Q: What does r²SCAN+rVV10 give for 2H-WSe2 (P63/mmc)?
A: The mean on site force constant (W) is 370 N/m and the mean on site force constant (Se) is 206 N/m.

Q: What does r²SCAN+U+rVV10 give for alpha-CrF4?
A: The mean on site force constant (Cr) is 604 N/m and the mean on site force constant (F) is 178 N/m.

Task: estimate the r2SCAN meta-GGA result for Sr3PbF8 (I4/mmm, no. 139).
Answer: mean on site force constant (Sr) 128 N/m, mean on site force constant (Pb) 108 N/m and mean on site force constant (F) 67 N/m

Task: estimate the r2SCAN meta-GGA result for NaPr2IrO6 (P2_1/c, no. 14).
Answer: mean on site force constant (Na) 102 N/m, mean on site force constant (Pr) 180 N/m, mean on site force constant (Ir) 681 N/m and mean on site force constant (O) 180 N/m

Q: What does r²SCAN+rVV10 give for ZnMnTeSe (R3m)?
A: The mean on site force constant (Zn) is 97 N/m, the mean on site force constant (Mn) is 94 N/m, the mean on site force constant (Te) is 126 N/m and the mean on site force constant (Se) is 114 N/m.

Q: What does r²SCAN+rVV10 give for MgCr2Te4 (Fd-3m, no. 227)?
A: The mean on site force constant (Mg) is 82 N/m, the mean on site force constant (Cr) is 139 N/m and the mean on site force constant (Te) is 110 N/m.

Q: What does r2SCAN meta-GGA give for Ba3Nb2O2(PO4)4 (P-1, no. 2)?
A: The mean on site force constant (Ba) is 80 N/m, the mean on site force constant (Nb) is 593 N/m, the mean on site force constant (P) is 1005 N/m and the mean on site force constant (O) is 328 N/m.

Task: estimate the r2SCAN meta-GGA result for CaAlSiO4F (C2/c, no. 15).
Answer: mean on site force constant (Ca) 150 N/m, mean on site force constant (Al) 342 N/m, mean on site force constant (Si) 733 N/m, mean on site force constant (O) 311 N/m and mean on site force constant (F) 194 N/m

Task: estimate the r2SCAN meta-GGA result for Tl3Ga9O2S13 (P-6, no. 174).
Answer: mean on site force constant (Tl) 13 N/m, mean on site force constant (Ga) 210 N/m, mean on site force constant (O) 229 N/m and mean on site force constant (S) 145 N/m

Q: What does r²SCAN+rVV10 give for BaSbBr (P2_1/m, no. 11)?
A: The mean on site force constant (Ba) is 70 N/m, the mean on site force constant (Sb) is 78 N/m and the mean on site force constant (Br) is 43 N/m.

Q: What does r2SCAN meta-GGA give for 10H-ZnS?
A: The mean on site force constant (Zn) is 112 N/m and the mean on site force constant (S) is 158 N/m.

Q: What does r²SCAN+rVV10 give for Sb2Te2Se (R3m, no. 160)?
A: The mean on site force constant (Sb) is 68 N/m, the mean on site force constant (Te) is 71 N/m and the mean on site force constant (Se) is 53 N/m.

Task: estimate the r2SCAN meta-GGA result for MgPtAsO6 (P-31c, no. 163).
Answer: mean on site force constant (Mg) 104 N/m, mean on site force constant (Pt) 795 N/m, mean on site force constant (As) 393 N/m and mean on site force constant (O) 253 N/m

Task: estimate the r2SCAN meta-GGA result for CuPdO2 (Pmna, no. 53).
Answer: mean on site force constant (Cu) 217 N/m, mean on site force constant (Pd) 352 N/m and mean on site force constant (O) 239 N/m

Task: estimate the r2SCAN meta-GGA result for Sr5Ga2F16 (Ccce, no. 68).
Answer: mean on site force constant (Sr) 121 N/m, mean on site force constant (Ga) 397 N/m and mean on site force constant (F) 108 N/m

Q: What does r2SCAN meta-GGA give for stillwellite-type BaBAsO5?
A: The mean on site force constant (Ba) is 99 N/m, the mean on site force constant (B) is 450 N/m, the mean on site force constant (As) is 816 N/m and the mean on site force constant (O) is 306 N/m.